DFT results

[rev-vdW-DF2] alpha-ZrNI [Pmmn]: heat of formation = -1.51 eV per atom
[r2SCAN+rVV10] Na2CaSc2S5 [R3m]: magnetic moment = 0.00 μB/atom
[GGA-PBEsol] magnesium telluride [Cmc21]: lattice parameter along the a axis = 4.568 Å, unit-cell parameter b = 7.895 Å, cell parameter along the c axis = 7.412 Å, crystal density = 3.775 g/cm3, average nearest-neighbor distance = 2.788 Å, mean nearest-neighbour (NN) distance of tellurium for a coordination number of 4 = 2.789 Å; vs measured: MgTe (wurtzite, P63mc): density 3.85 g/cm³
[r²SCAN] NiZrSe2 [P3m1]: atomic volume = 22.8 Å³ per atom